First-principles data

GdAlO3 (Pm-3m) by DFT-r2SCAN (remark: has imaginary modes) => most imaginary phonon frequency -249 cm-1, highest phonon frequency 861 cm-1, highest longitudinal phonon frequency at gamma 815 cm-1
orthorhombic InGaP2S8 (P222) by r²SCAN+rVV10 (remark: has imaginary modes) => most imaginary phonon frequency -16 cm-1, highest phonon frequency 586 cm-1, highest longitudinal phonon frequency at gamma 582 cm-1
tetragonal Sr2AgCuSe2F2 (P-4m2) by DFT-r2SCAN (remark: has imaginary modes) => most imaginary phonon frequency -32 cm-1, highest phonon frequency 372 cm-1, highest longitudinal phonon frequency at gamma 372 cm-1
cubic double perovskite Sr2MnWO6 (Fm-3m) by r²SCAN+U (remark: has imaginary modes) => most imaginary phonon frequency -160 cm-1, highest phonon frequency 863 cm-1
orthorhombic V2O4(SO4) (Pnma) by r²SCAN+rVV10 (remark: has imaginary modes) => most imaginary phonon frequency -83 cm-1, highest phonon frequency 1387 cm-1
cubic NdPt4In (F-43m) by DFT-r2SCAN (remark: has imaginary modes) => most imaginary phonon frequency -26 cm-1, highest phonon frequency 227 cm-1
monoclinic CrTi2F9 (C2) by r²SCAN+U (remark: has imaginary modes) => most imaginary phonon frequency -51 cm-1, highest phonon frequency 705 cm-1, highest longitudinal phonon frequency at gamma 705 cm-1
monoclinic CaAgGe2O6 (C2/c) by DFT-r2SCAN (remark: has imaginary modes) => most imaginary phonon frequency -46 cm-1, highest phonon frequency 868 cm-1, highest longitudinal phonon frequency at gamma 868 cm-1
hexagonal Sr4Nb2O9 (P63/m) by DFT-r2SCAN (remark: has imaginary modes) => most imaginary phonon frequency -29 cm-1, highest phonon frequency 803 cm-1
monoclinic MnInF5 (C2/c) by r²SCAN+U (remark: has imaginary modes) => most imaginary phonon frequency -52 cm-1, highest phonon frequency 629 cm-1, highest longitudinal phonon frequency at gamma 629 cm-1
cubic BaLaCrTiO6 (F-43m) by r²SCAN+U (remark: has imaginary modes) => most imaginary phonon frequency -135 cm-1, highest phonon frequency 779 cm-1
Sr6Si2NF (Fm-3m) by r²SCAN+rVV10 (remark: has imaginary modes) => most imaginary phonon frequency -48 cm-1
orthorhombic YCuSnSe3 (Cmcm) by DFT-r2SCAN (remark: has imaginary modes) => most imaginary phonon frequency -60 cm-1, highest phonon frequency 221 cm-1, highest longitudinal phonon frequency at gamma 221 cm-1
tetragonal BiInNbO6 (P42nm) by DFT-r2SCAN (remark: has imaginary modes) => most imaginary phonon frequency -445 cm-1
rhombohedral BaNb2V2O11 (R-3m) by DFT-r2SCAN (remark: has imaginary modes) => most imaginary phonon frequency -40 cm-1, highest phonon frequency 1026 cm-1, highest longitudinal phonon frequency at gamma 1026 cm-1
hexagonal Tl3(CO3)F (P63/m) by DFT-r2SCAN (remark: has imaginary modes) => most imaginary phonon frequency -70 cm-1, highest phonon frequency 1430 cm-1, highest longitudinal phonon frequency at gamma 1426 cm-1
cubic Pb2ScTaO6 (Fm-3m) by DFT-r2SCAN (remark: has imaginary modes) => most imaginary phonon frequency -151 cm-1, highest phonon frequency 855 cm-1
tetragonal Ba2CaIn2O6 (I4/mmm) by DFT-r2SCAN (remark: has imaginary modes) => most imaginary phonon frequency -104 cm-1, highest phonon frequency 699 cm-1, highest longitudinal phonon frequency at gamma 669 cm-1
monoclinic AgWO4 (P2/c) by DFT-r2SCAN (remark: has imaginary modes) => most imaginary phonon frequency -77 cm-1
Sr6Mg7H26 (C2/m) by DFT-r2SCAN (remark: has imaginary modes) => most imaginary phonon frequency -188 cm-1, highest phonon frequency 1513 cm-1
monoclinic K2H4TeO6 (C2/c) by r²SCAN+rVV10 (remark: has imaginary modes) => most imaginary phonon frequency -37 cm-1, highest phonon frequency 3274 cm-1, highest longitudinal phonon frequency at gamma 3274 cm-1
triclinic Sr2AgIrO6 (P-1) by DFT-r2SCAN (remark: has imaginary modes) => most imaginary phonon frequency -42 cm-1
cubic Sr2ZrSnO6 (Fm-3m) by DFT-r2SCAN (remark: has imaginary modes) => most imaginary phonon frequency -162 cm-1, highest phonon frequency 842 cm-1
orthorhombic BaMn2PN (Cmcm) by DFT-r2SCAN (remark: has imaginary modes) => most imaginary phonon frequency -24 cm-1, highest phonon frequency 503 cm-1, highest longitudinal phonon frequency at gamma 503 cm-1
La2Mn3Sb3O14 (C2/m) by r²SCAN+U (remark: has imaginary modes) => most imaginary phonon frequency -92 cm-1, highest phonon frequency 790 cm-1
trigonal WMo2S6 (P3m1) by r²SCAN+rVV10 (remark: has imaginary modes) => most imaginary phonon frequency -11 cm-1, highest phonon frequency 473 cm-1